Simulation summary

Stillinger-Weber (force field) run on Cd5S2Te3 (Imm2, #44) finished: unit cell volume = 600.8 Å³, number of formula units Z = 2